At the r²SCAN level, tetragonal MgTa2Si2 (#127) shows a total magnetic moment of 0.00 μB per formula unit.